DFT results

Tl2CdF4 (space group C2/m) by r2SCAN -> volume of the conventional unit cell (14 atoms) 270.1 Å³
KGdCuO3 (space group C2/m) by r2SCAN+U -> volume of the conventional unit cell 345.6 Å³, number of formula units Z 4